Calculated properties

| Crystal | Space group | Method | Result |
|---|---|---|---|
| Nb$_3$MnFe$_8$ | R3m, No. 160 | r2SCAN | unit cell volume (hexagonal axes) 482.4 Å³; number of formula units Z 3; volume per atom 13.40 Å³ |
| ordered YTe$_{0.5}$Se$_{1.5}$ | P$\bar{4}$m2, No. 115 | HSE06 | cell volume 145.6 Å³; number of atoms in the cell 6; volume per atom 24.27 Å³ |
| CuAgTlAlS$_4$ | I$\bar{4}$, No. 82 | HSE06 | conventional cell volume (Z = 2) 348.9 Å³ |
| Sr4Sn3Si | Pmm2 | optPBE-vdW | unit-cell volume 267.9 Å³; number of atoms in the cell 8 |